First-principles data

- gamma-H<sub>2</sub>CdO<sub>2</sub>: r²SCAN shortest Cd nearest-neighbour distance 2.252 Å, d<sub>max</sub> from Cd to its first coordination shell 2.442 Å